Computed values

| compound | symmetry | system | theory | remark | result |
|---|---|---|---|---|---|
| Al$_{8}$Cu$_{3}$Co$_{3}$ | P-1, no. 2 | neutral Cu$_\text{Al}$ (site 1 of 4), cell size N$_{atoms}$ = 28 | DFT-PBEsol | doubtful: it relaxed to a cell whose proportions differ from the given one's by over 8% | N(E) within ~0.4 eV of E$_{F}$ 0.437 states/eV per atom |
| Ga$_{4}$Ni$_{2}$La$_{3}$ | C2/m, no. 12 | - | DFT-r2SCAN | - | compression modulus 70 GPa |